First-principles data

At the r2SCAN with spin–orbit coupling level, C$_{14}$H$_{15}$N$_{5}$O$_{6}$ in Pc, monoclinic shows a valence-band spin splitting of 0.00 meV and a conduction band spin-splitting energy of 0.00 meV.